r2SCAN+rVV10 run on InY4Se3 in Cmmm finished: mean interband ε2 from 800 to 2500 nm = 18
r2SCAN+rVV10 run on BaZnBiAs in I4/mmm finished: states at Fermi level with spin-orbit coupling = 0.17 per eV per atom
r2SCAN+rVV10 run on Tl2S3 in Cmc21 finished: calculated least direct gap = 0.91 eV, calculated band gap with spin-orbit coupling = 0.76 eV
r2SCAN meta-GGA run on LiGe in I41/amd finished: plasma frequency = 4.86 eV, rms Fermi velocity = 8.39 ×10⁵ m/s, resistivity times mean free path = 18.4 ×10⁻¹⁶ Ω m², lowest plasma frequency = 4.54 eV, highest plasma frequency = 5.01 eV, resistivity times mean free path along best axis = 17.3 ×10⁻¹⁶ Ω m²
r2SCAN meta-GGA run on RhAg3Zn4 in P4/mmm (remark: metallic, and in good metals electrons carry most of the heat) finished: bulk over shear modulus = 3.57, longitudinal sound speed = 4.15 km/s, transverse sound speed = 1.87 km/s, mean sound speed = 2.11 km/s, Debye temperature = 255 K, minimum lattice thermal conductivity = 0.72 W/(m K)
r2SCAN meta-GGA run on Sn4Ir3NiCa2 in P-4m2, 119Sn nuclear gamma resonance (NGR) spectrum finished: mean isomer shift against CaSnO3 or SnO2 = 1.57 mm/s
HSE06 hybrid DFT run on cuprite (Cu2O), nearest-neighbor H_i–Cl_O pair finished: binding energy (positive if they attract) (Cl_O(+1) + H_i(+1) → Cl_O–H_i(+2)) = 0.14 eV, binding energy (positive if they attract) (Cl_O(+1) + H_i(0) → Cl_O–H_i(+1)) = 0.66 eV, binding energy (positive if they attract) (Cl_O(0) + H_i(0) → Cl_O–H_i(0)) = 1.66 eV
r2SCAN meta-GGA run on SnGaPt4 in P4/mmm finished: resistivity times mean free path along worst axis = 9.86 ×10⁻¹⁶ Ω m²
r2SCAN+rVV10 run on Mg4FrSb3 in P4/mmm, 121Sb nuclear gamma resonance (NGR) spectrum finished: mean isomer shift against InSb = 0.97 mm/s
HSE06+SOC run on Sr2LiGe3 in Fmmm finished: undoped Seebeck coefficient with scattering by density of states (300 K) = 2 μV/K, undoped Seebeck coefficient with scattering by density of states (600 K) = 14 μV/K, undoped Seebeck coefficient with scattering by density of states (900 K) = 24 μV/K
GGA-PBEsol run on AlMnGe in Pmmn, spin-parallel state finished: density of states within about 0.4 eV of the Fermi level = 0.571 states/eV per atom, spin polarisation near the Fermi level = -40.43 %, largest spin moment on one atom = 1.709 μB; vs measured: AlMnGe (Cu2Sb type, P4/nmm): ordered moment 1.7 μB (for Mn, M(I) site)
r2SCAN meta-GGA run on MnZrAs in Pnma finished: states at the Fermi level = 0.60 per eV per atom
HISS run on Sn2GeS2Se4 in C2/m, free-standing 2D crystal, 1L finished: calculated band gap = 1.42 eV
PET-OMAD-S (machine-learned potential) run on Ti2Hf2CN3 in Pmmm finished: shear modulus (Hill average) = 174.2 GPa, Young's modulus (Hill average) = 428.4 GPa, Poisson's ratio (Hill average) = 0.229, longitudinal speed of sound in a polycrystal = 7.071 km/s, transverse speed of sound in a polycrystal = 4.190 km/s, elastic Debye temperature = 629.0 K
r2SCAN meta-GGA run on Ru2YCP in Cmcm, (100) surface plane, film thickness 5.6 Å finished: work function = 4.00 eV
r2SCAN meta-GGA run on Mg6Pd2Ag in P-3m1 finished: field gradient Vzz (Pd) = -0.96 ×10²¹ V/m², field gradient's asymmetry (Pd) = 0.00, quadrupole coupling size (Pd) = 15.3 MHz, highest NQR line (Pd) = 4.60 MHz, field gradient Vzz (Ag) = 1.25 ×10²¹ V/m², field gradient's asymmetry (Ag) = 0.00
r2SCAN meta-GGA run on Cu2SrSi in P63/mmc, (0001) surface plane finished: work function = 2.69 eV
r2SCAN meta-GGA run on GeV4Se4S4 in F-43m finished: net magnetic moment = 0.55 μB/atom
r2SCAN meta-GGA run on Al4Ga3CuBa2 in P-4m2 finished: states at the Fermi level per eV per atom of its element (Ba 5d) = 0.42, states at the Fermi level per eV per atom of its element (Cu 3d) = 0.11, states at the Fermi level per eV per atom of its element (Ga 4s) = 0.017, states at the Fermi level per eV per atom of its element (Ga 4p) = 0.26, states at the Fermi level per eV per atom of its element (Al 3p) = 0.30
r2SCAN meta-GGA run on Ge7Si in P-43m finished: volume = 22.4 Å³/atom
r2SCAN meta-GGA run on ZnAu4Mg2Ge in R-3m finished: states at the Fermi level = 0.28 per eV per atom
r2SCAN+U run on Co2Fe3TiP6O24 in R3 finished: magnetisation = 0.054 T
r2SCAN meta-GGA run on Cu2PO4 in P-1 finished: bulk over shear modulus = 2.21, longitudinal sound speed = 5.49 km/s, transverse sound speed = 2.92 km/s, mean sound speed = 3.26 km/s, Debye temperature = 428 K, minimum lattice thermal conductivity = 1.2 W/(m K)
r2SCAN shifted to the HSE06 gap run on Gd2NpN4 in Pbam finished: calculated onset above band gap = 0.82 eV, onset of direct absorption at 10 per μm = 3.50 eV, direct absorption at 589 nm = 0.00 per μm, efficiency of an ideal solar cell 0.5 μm thick by direct absorption = 5.3 %
r2SCAN meta-GGA run on MnNi2Zn2 in C2/m finished: net magnetic moment = 0.84 μB/atom
r2SCAN meta-GGA run on Cr2VB4 in Immm finished: density = 5.76 g/cm³, energy above competing phases = 4 meV/atom, cohesive energy = 5.78 eV/atom, states at Fermi level = 0.60 per eV per atom
r2SCAN+U run on Sc8Ni2BaO15 in Cmc21 finished: energy above hull = 13 meV/atom, density = 4.53 g/cm³
r2SCAN+rVV10 run on C20H24N2O6S2 in P-1 finished: shear modulus = 6.3 GPa, Young's modulus = 16.3 GPa, Poisson ratio = 0.30, density = 1.54 g/cm³, hydrostatic bulk modulus = 13.3 GPa, universal anisotropy index = 2.1
r2SCAN+rVV10 run on Ag2TeSe3 in Cc finished: density = 7.05 g/cm³
r2SCAN+U with independent particles and r2SCAN+U's gap, at long wavelengths run on Cu3Ra2O5 in Cmmm finished: long-wave birefringence by independent particles = 0.913, long-wave refractive index by independent particles = 2.55
r2SCAN meta-GGA run on BaCuO2Cl in Cmcm finished: formation energy = -1.93 eV/atom
HSE06 hybrid DFT run on Zn4TeSe3 in P-43m, point defect V_Zn (remark: further charges may be stable) finished: emission width at 300 K (electron capture at charge -1) = 0.27 eV